DFT results

BBaSe₃ in C2/m / r2SCAN+rVV10 / imaginary part of the interband dielectric function at 0.5 eV: 0.02 / imaginary part of the interband dielectric function at 0.75 eV: 0.07 / imaginary part of the interband dielectric function at 1 eV: 0.43 / imaginary part of the interband dielectric function at 1.25 eV: 0.44 / imaginary part of the interband dielectric function at 1.5 eV: 0.53 / imaginary part of the interband dielectric function at 2 eV: 0.28
Al₂LaY₂ in P4/mbm / r2SCAN / imaginary part of the interband dielectric function at 0.5 eV: 86 / imaginary part of the interband dielectric function at 0.75 eV: 54 / imaginary part of the interband dielectric function at 1 eV: 36 / imaginary part of the interband dielectric function at 1.25 eV: 26 / imaginary part of the interband dielectric function at 1.5 eV: 18 / imaginary part of the interband dielectric function at 2 eV: 12